Simulation summary

DFT-PBEsol predicts that NbAlW10 (P-1) has a volume of the conventional unit cell of 188.5 Å³, a number of atoms in the cell of 12 and a volume per atom of 15.70 Å³.